Calculated properties

IrPdNi2Ge2 (P4mm, No. 99)
functional: MACE-MPA-0 (machine-learned potential)
cell volume (6 atoms): 81.34 Å³
volume per atom: 13.56 Å³